With HSE06@PBE, we obtain for GeSi5 (#164) (uniaxially strained by +2% along [0001], zero transverse strain) a computed band gap of 0.87 eV. With r²SCAN, we obtain for FeRh2In (#221) a magnetization M of 1.13 μB/atom. Calculations on Ti4Ni2P3 (#38) with r²SCAN yield a plasma frequency of 2.08 eV, an RMS Fermi velocity of 1.97 ×10⁵ m/s, an interconnect figure of merit ρλ of 23.6 ×10⁻¹⁶ Ω m², a smallest principal plasma frequency of 1.62 eV, an ωp,max of 2.45 eV and a ρ0λ along the best axis of 18.9 ×10⁻¹⁶ Ω m². With r2SCAN+U, we obtain for cubic Ni-I boracite (Ni3B7O13I) a Ni-site Vzz of 11.4 ×10²¹ V/m², a (Vxx − Vyy)/Vzz at the Ni site of 0.00, a Ni quadrupolar coupling constant CQ (absolute value) of 44.8 MHz, a position of the highest-frequency peak in the nickel NQR spectrum of 22.4 MHz, an I-site Vzz of -1.25 ×10²¹ V/m² and a (Vxx − Vyy)/Vzz at the I site of 0.00. With r²SCAN, we obtain for Gd2MgIrO6 (P21/c) an elastic constant C44 of 92.9 GPa, an elastic constant C55 of 54.6 GPa, an elastic constant C66 of 92.1 GPa, an elastic constant C15 of -7.8 GPa, an elastic constant C25 of -4.6 GPa and an elastic constant C35 of 17.1 GPa. With r²SCAN, we obtain for La3Ni6Rh2Pt (#166) a ΔEf of -0.42 eV per atom. Calculations on a self-trapped hole (STH) in PdSe2O5 (#15) with r2SCAN+rVV10 (remark: no self-trapped carrier was found) yield a polaron binding energy of 0.00 eV. With r²SCAN, we obtain for Eu2ZnVO2S2 (#156) a V quadrupolar coupling constant CQ (absolute value) of 7.15 MHz and a position of the highest-frequency peak in the vanadium NQR spectrum of 1.53 MHz. With r2SCAN+U+rVV10, we obtain for KIn2CrCl6 (#14) a fully spin-polarised energy range at the top of the valence band of 0.07 eV and an absolute difference between majority- and minority-spin CBM energies of 1.21 eV. With r²SCAN, we obtain for WGaAl4 (#182) an avg. Bader charge (Ga) of -0.68 e and an avg. Bader charge (Al) of 0.85 e. Calculations on NaB6 (Pm-3m) with r²SCAN yield a volume of 10.2 Å3/atom. Calculations on Zn4Se3Te (I-42m) with WC+SOC yield an electron band mass of 0.08 m₀. Calculations on HfSnS2Te2 (P-3m1) (+1% biaxial strain in the (0001) plane) with LDA yield a DOS within ~0.2 eV of EF of 0.197 states/eV per atom. Calculations on RaPtTeO6 (#149) with r²SCAN yield an energy above hull (E_hull) of 0.0 meV/atom, an E_coh per atom of 4.47 eV per atom, a volumetric mass density of 7.40 g/cm^3 and a formation energy with SOC of -1.530 eV per atom. Calculations on VMnPtGa (#216) with r²SCAN yield an imaginary part of the interband dielectric function at 0.5 eV of 23, an imaginary part of the interband dielectric function at 0.75 eV of 3.9, an imaginary part of the interband dielectric function at 1 eV of 2.1, an imaginary part of the interband dielectric function at 1.25 eV of 5.1, an imaginary part of the interband dielectric function at 1.5 eV of 9.6 and an imaginary part of the interband dielectric function at 2 eV of 21. With SG4, we obtain for the (10-10) surface of PdNiSn (P-62m) (12.2 Å film) (remark: doubtful: it includes the strain energy of another functional's geometry) a surface energy per unit area of 1.64 J m-2. With r²SCAN, we obtain for ScHfGa2 (P4/mmm) a magnetization M of 0.10 μB/atom. Calculations on CuAuCdSiTe4 (I-4) with revPBE0 yield a volume of 30.0 Å3/atom. With Stillinger-Weber (force field), we obtain for ordered Hg0.75Zn0.25S0.5Se0.5 (#35) (-2% [100] uniaxial strain) an energy difference ΔE with respect to the unstrained lattice of 1.919 meV/atom and a uniaxial tensile stress (negative in compression) of -1.137 GPa. With r²SCAN, we obtain for Zn4P6N12Te (#217) a wavenumber of the most intense infrared band of 1026 cm^-1, an integrated intensity of the strongest infrared absorption band of 13672 km/mol, a summed IR intensity ΣI_IR of 28558 km/mol and a highest longitudinal-optic (LO) polar mode frequency of 1142 cm^-1. Calculations on MgNb2N4 (#164) with r²SCAN yield a computed band gap of 1.90 eV. With r2SCAN+U, we obtain for ordered Mg0.5Zn0.5MnO3 (#146) (600 K) an upper cut-off frequency enclosing 50% of the integrated spectral thermal conductivity κ(ω) of 73 cm^-1 and an upper cut-off frequency enclosing 90% of the integrated spectral thermal conductivity κ(ω) of 244 cm^-1. Calculations on BeZn4Se5 (#119) with r2SCAN+D4 yield a computed band gap of 2.24 eV. Calculations on amorphous silicon-nitrogen (48 at.% Si and 52 at.% N, 2.627 g/cm3) with r2SCAN with HSE06's shift (remark: a learned potential made the glass; this method failed a lab check: refractive index) yield a refractive index n at λ = 633 nm of 2.432.